According to r²SCAN, hexagonal Hf3Ta2Ge3 (P6_3/mcm) (partner: Zn(0001), face: (1 1 1)) has a r²SCAN adhesion energy per unit area on zinc (0001) of 2.10 J m-2 and an adhesion-to-cohesion ratio for contact with zinc (0001) at the r²SCAN level of 2.697.